Computed values

Compound	Space group	Functional	Remark	Result
rhombohedral Gd₂NaO₂F₃	R3m	GGA-PBE	-	unit cell volume (hexagonal axes) 349.9 Å³; number of formula units Z 3
zinc-blende AlAs	-	PET-OMAD-S (machine-learned potential)	-	unit cell volume 183.2 Å³; number of formula units Z 4; volume per atom 22.89 Å³
monoclinic Ir₂Mn	C2/m	GGA-PBEsol	not the ground state; doubtful	unit cell volume (Z = 4) 154.4 Å³
monoclinic Ca₅SrSe₆	C2/m	GGA-PBEsol	-	unit cell volume 624.2 Å³; number of formula units Z 2